First-principles data

At the DFT-HSE06 level, NaReBr6 (space group No. 12) shows a theoretical electronic band gap of 0.45 eV.
According to DFT-r2SCAN, Li4Zn3Ga (space group P-4m2) has a magnetization M of 0.00 Bohr magnetons per atom.
According to DFT-r2SCAN, LaMg2Ga4 (space group No. 71) has a crystal density of 5.06 g/cc, a decomposition energy (negative if stable) of 11 meV per atom, an E_coh per atom of 3.12 eV per atom and an electronic DOS g(E_F) of 0.39 per eV per atom.
At the DFT-r2SCAN level, Y6PdAs2Se3 (space group No. 12) shows an absorption cross section per unit volume of a small sphere in water from 400 to 700 nm of 16 μm²/μm³ and an absorption cross section per unit volume of a small sphere in water from 700 to 1350 nm of 15 μm²/μm³.
At the DFT-HSE06 level, YTe2 (space group No. 71) shows a theoretical electronic band gap of 0.00 eV.
At the r2SCAN+rVV10 shifted to the HSE06 gap level, Eu(H2PO4)2 (space group No. 1) shows a long-wavelength index of refraction of 1.60, an optical dielectric constant of 2.55, a real refractive index (589 nm) of 1.61, a Δn(λ → ∞) of 0.045, a refractive-index anisotropy at 589 nm of 0.046 and a V_d of 55.
According to DFT-r2SCAN, Nb5Mn4P4(121) surface (space group No. 87) (Mn-terminated, with P and Mn beneath) has a displacement of surface manganese atoms away from the middle of the slab of 0.02 Å.
At the r2SCAN+rVV10 level, a film of cubic gallium phosphide (110) on tetragonal InGaP2 (112) [zincblende (110)] (remark: not checked against measurements) shows a valence band discontinuity ΔE_v (positive if higher in GaP) of -0.19 eV and a conduction band discontinuity ΔE_c (positive if higher in GaP) of 0.20 eV.
At the DFT-HSE06 level, NiAs-type SnCu (shear strain of +1.5% between the [0001] and [11-20] directions) shows a density of states within about 0.2 eV of the Fermi energy of 0.266 states/eV per atom, a mean magnitude of the group velocity on the Fermi surface of 13.34 10⁵ m/s, an energy difference ΔE with respect to the unstrained lattice of 0.926 meV per atom and a shear stress τ of 0.995 GPa.
At the DFT-PBEsol level, Li2RhAs (space group No. 216) shows a V/N of 12.8 Å3/atom.
According to DFT-r2SCAN, RbV2AsO8 (space group No. 147) has an average QTAIM atomic volume of Rb of 25.8 Å³, an average QTAIM atomic volume of V of 7.7 Å³, an average QTAIM atomic volume of As of 5.6 Å³ and an average QTAIM atomic volume of O of 16.1 Å³.
According to DFT-r2SCAN, Rb2LiMnBr6 (space group No. 164) has a Curie-Weiss temperature θ_CW of 289 K.
According to DFT-r2SCAN, ordered Ga0.25Al0.75N (space group No. 8) (at T = 600 K) has a lattice heat conductivity of 58 W/mK, a k_L (no isotope scattering) of 58 W/mK, a lattice thermal conductivity of a polycrystal with 100 nm grains of 26 W/mK, a lattice thermal diffusivity of 17 mm²/s, a C_V per unit volume of 3.40 MJ/(m³ K) and a heat-capacity-weighted anharmonic linewidth (% of frequency) of 0.64.
At the DFT-r2SCAN level, Hf8Pd3Cu (space group No. 123) shows an elastic shear modulus of 54.8 GPa, a modulus of elasticity in tension of 145 GPa, a Poisson coefficient of 0.33, a crystal density of 13.1 g/cc, a K of 138 GPa and a universal anisotropic index of 1.2.
According to DFT-r2SCAN, V2Mn3Ge2 (space group No. 160) has a spontaneous magnetization of 0.66 T and a spin polarization at E_F of -19 %.
According to DFT-r2SCAN, the (101) surface of TbNiGa (space group Pnma) (ending in Tb over TbNi) has an azimuthally averaged tensile surface stress of 0.8 N/m.
At the r2SCAN+U level, Mn2Cr3O12 (space group No. 14) shows a magnetization M of 0.00 Bohr magnetons per atom.
At the DFT-r2SCAN level, ThAu2 (space group No. 191) shows a partial DOS of Th 6d states at E_F per eV and Th atom of 0.83, a partial DOS of Th 5f states at E_F per eV and Th atom of 0.28 and a partial DOS of Au 5d states at E_F per eV and Au atom of 0.053.
According to DFT-r2SCAN, the neutral Ir vacancy in IrNiCu2Al4 (space group No. 35) (32-atom supercell, referenced to the pure elements) has an E_form of 3.11 eV.
According to r2SCAN+U+rVV10, without spin-orbit coupling, at 300 K, ErCrO3 (space group Pnma) has a DOS effective mass of electrons m_de of 3.71 m₀ and a hole density-of-states effective mass of 8.36 m₀.
At the DFT-r2SCAN level, Ca3P3N7 (space group No. 13) shows an energy above hull (E_hull) of 16 meV per atom, an E_coh per atom of 5.00 eV per atom and a crystal density of 3.22 g/cc.
According to DFT-r2SCAN, LaCo3CuC (space group No. 191) has a C11 of 273 GPa, a C12 of 120 GPa, a C13 of 72.7 GPa, a C33 of 298 GPa and a C44 of 60.2 GPa.
According to r2SCAN+rVV10 shifted to the HSE06 gap, C24H12I4N2 (space group P-1) has a refractive index at 589 nm in a direction 29° from the a axis of 1.73, a n(589 nm) at 38° from the b axis of 2.35 and an index of refraction at 589 nm for light polarized 38° from the c-axis of 2.98.
According to WC, AuVF6 (space group No. 148) (remark: doubtful: the cell is unstable against strain in DFT) has a single-crystal elastic constant C11 of 12.17 GPa, a single-crystal elastic constant C12 of 8.39 GPa, a single-crystal elastic constant C13 of 11.22 GPa, a single-crystal elastic constant C33 of 33.39 GPa and a single-crystal elastic constant C44 of 0.55 GPa.